crystal, space group, case, method, remark, result
c-Zr3N4, I-43d, "Zr monovacancy, in equilibrium with the host's decomposition products", r2SCAN with HSE06 band edges, further charges may be stable, E_form at the VBM (q = +2) 3.81 eV; E_form at the VBM (q = +1) 4.61 eV; E_form at the VBM (q = 0) 5.52 eV; E_form at the VBM (q = -2) 5.95 eV; E_form at the VBM (q = -4) 6.57 eV
C18H9Cl3N6O3, P-1, -, r2SCAN+rVV10, -, calculated smallest valence-to-conduction band separation at the same k-point 3.23 eV
K2Y2SnS6, C2/m, -, r2SCAN+rVV10, -, energy spacing of the two uppermost valence bands 0.01 eV
BaGd2PdO5, P4/mbm, -, r2SCAN meta-GGA, -, avg. on-site spring constant k of Ba 86 N/m; avg. on-site spring constant k of Gd 209 N/m; avg. on-site spring constant k of Pd 393 N/m; avg. on-site spring constant k of O 160 N/m
LiSr2PtO6, P21/c, -, r2SCAN meta-GGA, -, Fermi-level density of states g(E_F) in the presence of SOC 0.10 per eV per atom
Sr3PtAg, Cmmm, -, r2SCAN meta-GGA, -, orbital-resolved DOS at E_F for Sr 4d (eV⁻¹ per Sr atom) 0.26; orbital-resolved DOS at E_F for Pt 5d (eV⁻¹ per Pt atom) 0.033; orbital-resolved DOS at E_F for Ag 4d (eV⁻¹ per Ag atom) 0.010
Y2Fe2Al, Immm, -, r2SCAN meta-GGA, -, magnetic moment 0.00 μ_B/atom
MgZr2O5, Cmcm, "(001) surface, ending in half a plane of MgO over O, from the bulk band edges", r2SCAN meta-GGA, -, surface ionisation energy 6.38 eV
BaSrHfSnO6, F-43m, -, r2SCAN meta-GGA, -, bulk modulus B_0 169 GPa
I4/mmm TiGa3(001) on Cmc21 K2Se3(010), -, -, r2SCAN+rVV10, this method failed a lab check: work of separation, work of separation per unit area 1.91 J/m²
ScZr2TaC4, P2/m, -, r2SCAN meta-GGA, -, interband contribution to ε_2 at 0.5 eV 31; interband contribution to ε_2 at 0.75 eV 28; interband contribution to ε_2 at 1 eV 24; interband contribution to ε_2 at 1.25 eV 21; interband contribution to ε_2 at 1.5 eV 18; interband contribution to ε_2 at 2 eV 15
Bi2Cu5B4O14, P-1, -, r2SCAN meta-GGA, -, distance between the nearest boron and oxygen atoms 1.36 Å; distance between the nearest copper and oxygen atoms 1.89 Å; distance between the nearest bismuth and oxygen atoms 2.15 Å
FeP4O12, P21, -, r2SCAN+U shifted to the HSE06 gap, -, calculated absorption edge offset above E_g 0.02 eV; energy at which direct absorption first reaches 10 per micrometre 1.42 eV; ideal solar conversion efficiency of a 0.5 micron thick PV cell without phonon-assisted absorption 30.9 %
CoPd2Te6, P-31m, -, r2SCAN+rVV10, -, ΔH_f -0.30 eV/atom
Ga8TaTe7, P-3m1, far pair, DFT-LDA, -, D(E) averaged from about 0.4 eV below to about 0.4 eV above E_F 0.251 states/eV per atom
Au3CuIn, P3m1, -, HSE06 hybrid DFT, -, calculated energy band gap 0.00 eV